DFT results

| Compound | Space group | Theory | Result | experimental value |
|---|---|---|---|---|
| monoclinic RbCuCrTe₂S | P2₁/m | r2SCAN+rVV10 | energy above the convex hull 40 meV atom⁻¹; cohesion energy 3.52 eV atom⁻¹; electronic DOS g(EF) 0.34 per eV per atom; γ_band 4.80 mJ/(mol K²); calculated density 5.26 g cm⁻³; formation energy with SOC -0.717 eV atom⁻¹ | - |
| hexagonal Ba₂Mo₃As₃ | P-6m2 | r²SCAN | energy above the convex hull 0.0 meV atom⁻¹; cohesion energy 4.49 eV atom⁻¹; electronic DOS g(EF) 0.12 per eV per atom; γ_band 2.16 mJ/(mol K²); calculated density 6.73 g cm⁻³ | - |
| monoclinic ScCu₂Au₈ | C2/m | r²SCAN | energy above the convex hull 28 meV atom⁻¹; cohesion energy 3.83 eV atom⁻¹; electronic DOS g(EF) 0.28 per eV per atom; γ_band 7.3 mJ/(mol K²); calculated density 15.85 g cm⁻³; formation energy with SOC -0.273 eV atom⁻¹ | - |
| tetragonal Mg₂Ir₅AlSi₂ | P4/mbm | r²SCAN | energy above the convex hull 80 meV atom⁻¹; cohesion energy 5.86 eV atom⁻¹; electronic DOS g(EF) 0.30 per eV per atom; γ_band 7.0 mJ/(mol K²); calculated density 12.34 g cm⁻³; formation energy with SOC -0.638 eV atom⁻¹ | - |
| cubic CaEuAuBi | F-43m | r2SCAN+rVV10 | energy above the convex hull 44 meV atom⁻¹; cohesion energy 3.69 eV atom⁻¹; electronic DOS g(EF) 0.06 per eV per atom; γ_band 0.60 mJ/(mol K²); calculated density 8.96 g cm⁻³; formation energy with SOC -0.931 eV atom⁻¹ | - |
| tetragonal MnFe₂Pt₉ | P4/mmm | r²SCAN | energy above the convex hull 1 meV atom⁻¹; cohesion energy 5.68 eV atom⁻¹; electronic DOS g(EF) 0.61 per eV per atom; γ_band 17.3 mJ/(mol K²); calculated density 17.99 g cm⁻³; formation energy with SOC -0.353 eV atom⁻¹ | - |
| hexagonal Y₃Mg₃Cu₂Ag | P-62m | r²SCAN | energy above the convex hull 9 meV atom⁻¹; cohesion energy 3.35 eV atom⁻¹; electronic DOS g(EF) 0.81 per eV per atom; γ_band 17.28 mJ/(mol K²); calculated density 4.80 g cm⁻³ | - |
| rhombohedral Rh₃Ga₄ | R-3m | r²SCAN | energy above the convex hull 33 meV atom⁻¹; cohesion energy 4.59 eV atom⁻¹; electronic DOS g(EF) 0.45 per eV per atom; γ_band 7.49 mJ/(mol K²); calculated density 9.42 g cm⁻³ | - |
| tetragonal Sr₂Zn₃In₄Ga | P-4m2 | r²SCAN | energy above the convex hull 38 meV atom⁻¹; cohesion energy 2.43 eV atom⁻¹; electronic DOS g(EF) 0.32 per eV per atom; γ_band 7.6 mJ/(mol K²); calculated density 6.23 g cm⁻³ | - |
| cubic Fr₂EuAgBr₆ | Fm-3m | r2SCAN+rVV10 | energy above the convex hull 0.0 meV atom⁻¹; electronic DOS g(EF) 0.41 per eV per atom; γ_band 9.6 mJ/(mol K²); calculated density 5.52 g cm⁻³; formation energy with SOC -1.687 eV atom⁻¹ | - |
| tetragonal HfSiSe | P4/nmm | r²SCAN | energy above the convex hull 0.0 meV atom⁻¹; cohesion energy 5.62 eV atom⁻¹; electronic DOS g(EF) 0.17 per eV per atom; γ_band 1.17 mJ/(mol K²); calculated density 8.20 g cm⁻³; formation energy with SOC -1.096 eV atom⁻¹ | density 8.65 g/cm³ (tetragonal, X-ray density) |
| orthorhombic NdRhGe₂ | Cmcm | r²SCAN | energy above the convex hull 0.0 meV atom⁻¹; electronic DOS g(EF) 0.45 per eV per atom; γ_band 4.24 mJ/(mol K²); calculated density 8.15 g cm⁻³ | - |